DFT results

With PET-OMat-S (machine-learned potential), we obtain for Bi<sub>2</sub>CuNi (space group P-3m1, No. 164) a lowest optical phonon at the zone centre (negative if imaginary) of 77.88 cm⁻¹.
With DFT (r2SCAN), we obtain for ZnIrFe<sub>2</sub> (space group P4/mmm, No. 123) a density of states within about 0.2 eV of the Fermi level of 0.440 states/eV per atom, a mean Fermi velocity of 4.906 10⁵ m/s, a spin polarisation near the Fermi level of -31.47 % and a largest spin moment on one atom of 3.062 μB.
With DFT (r2SCAN), we obtain for Au<sub>3</sub>KSi<sub>2</sub> (space group C2/m, No. 12) a volume of 22.5 Å³/atom.
Calculations on HfBaSe<sub>3</sub>(001) surface (space group Cmcm, No. 63) (film thickness 10.4 Å) with DFT (r2SCAN) yield a surface ionization energy of 4.90 eV.
With r2SCAN+rVV10, we obtain for C<sub>8</sub>H<sub>14</sub> (space group P2<sub>1</sub>/c, No. 14) an energy above hull of 130 meV/atom, a cohesive energy of 4.37 eV/atom and a density of 1.01 g/cm³.
With DFT (r2SCAN), we obtain for FeZrP (space group Pnma, No. 62) a thermal pressure at 300 K (a) of 4.4 MPa/K, a thermal pressure at 300 K (b) of 5.3 MPa/K and a thermal pressure at 300 K (c) of 2.8 MPa/K.
Calculations on BaMg5Si3 (space group Cmcm) with DFT (r2SCAN) yield a volume of 23.1 Å³/atom.
When unstrained ZnCu2SiSe4 (wurtz-stannite, Pmn21) is measured, the smallest direct gap is 2.35 eV (300 K). Calculations on ZnCu<sub>2</sub>SiSe<sub>4</sub> (space group Pmn2<sub>1</sub>, No. 31) ((010)-plane biaxial strain: +2%, cell clamped out of plane) with DFT-LDA yield a theoretical smallest direct gap of 0.359 eV.